DFT results

cubic double perovskite Ba2O6WZn / PBEsol / cell volume (40 atoms) 529.3 Å³
C7H8N4Te (P21) / rVV10 / conventional cell volume (Z = 2) 438.8 Å³ / volume per atom 10.97 Å³